DFT results

| compound | space group | theory | result |
|---|---|---|---|
| cubic titanium carbide | - | AM05 | unit cell volume (8 atoms) 78.91 Å³ |
| KAgF2 | R-3m | r²SCAN | unit cell volume (hexagonal axes, 12 atoms) 198.7 Å³ |
| SiCl2F3I | Cmce | PET-MAD-S 1.6+D3(BJ) (machine-learned potential) | volume of the conventional unit cell 1262 Å³; number of formula units Z 8 |
| GaAlSb2 | P-4m2, #115 | PBEsol | volume of the conventional unit cell 115.5 Å³; number of formula units Z 1 |